Task: estimate the B3LYP result for α-manganese arsenide.
Answer: conventional cell volume 77.56 Å³ and number of formula units Z 2

Q: What does r²SCAN give for Co2Cs2O5 (R-3)?
A: The conventional cell volume (hexagonal axes, Z = 6) is 1236 Å³.

Task: estimate the PET-OMat-S (machine-learned potential) result for V3TiO8 (P2/m).
Answer: cell volume (12 atoms) 124.8 Å³

Q: What does PBEsol give for ZrCo6Si4 (P-6m2)?
A: The unit cell volume (Z = 1) is 127.6 Å³.

Task: estimate the r2SCAN+rVV10 result for Cs2AgHgCl6 (I4/mmm).
Answer: unit cell volume 580.0 Å³ and number of formula units Z 2

Task: estimate the HSE06+D3 result for Ba3NiTa2O9 (P-3m1).
Answer: volume of the conventional unit cell 197.6 Å³ and number of formula units Z 1

Task: estimate the r²SCAN result for Al8BC5 (R-3m).
Answer: cell volume V (hexagonal axes) 495.2 Å³, number of atoms in the cell 42 and volume per atom 11.79 Å³

Task: estimate the PBEsol result for LiCO3 (R-3c).
Answer: unit cell volume (hexagonal axes) 290.3 Å³ and number of atoms in the cell 30

Q: What does rVV10 give for Li2ZnSi (P63/mmc)?
A: The unit-cell volume is 127.2 Å³ and the number of atoms in the cell is 8.

Task: estimate the HSE06+D3 result for Pd3RbO6 (Cm).
Answer: cell volume 314.2 Å³ and number of formula units Z 2

Q: What does r²SCAN give for AlIrTi (P63/mmc)?
A: The volume of the conventional unit cell is 89.04 Å³, the number of formula units Z is 2 and the volume per atom is 14.84 Å³.

Q: What does r2SCAN+U give for VTi2O4 (Fdd2)?
A: The conventional cell volume is 594.7 Å³ and the number of atoms in the cell is 56.